- MgCu₂GeSe₄ (space group Pmn2₁): r²SCAN+rVV10 total magnetic moment per formula unit 0.00 μB
- GdPdBi (space group F-43m): LDA (remark: in its own antiferromagnetic order) total spin moment 0.00 μB/formula unit
- Au₃PdMo₇V (space group C2/m): r2SCAN magnetic moment per formula unit 0.00 μB
- CaMnAsH (space group P4/nmm): PBEsol (remark: other calculations of this phase find no net moment) total spin moment per formula unit 1.67 μB
- Al3VO6 (space group R3): r²SCAN+U magnetic moment 0.00 μB per formula unit
- Na₂Hf₃O₈ (space group P2₁/m): r²SCAN0 magnetic moment 0.00 μB per formula unit
- AmOS (space group Cmce): r2SCAN total magnetic moment 0.00 μB per formula unit
- Pt₃Ge₂ (space group Cmcm): r2SCAN net magnetic moment 0.00 μB per formula unit
- Sr2CoPt3Si4 (space group P-4m2): r²SCAN+SOC (remark: another spin order may be lower) net moment 1.14 μB/formula unit
- YHO (space group Pnma): r²SCAN+rVV10 M_tot 0.00 μB per formula unit
- Fe₂LiN₂ (space group Cc): r2SCAN magnetic moment 0.00 μB/formula unit
- Ca₃P₄ (space group Fdd2): r²SCAN+rVV10 total spin moment 0.00 μB per formula unit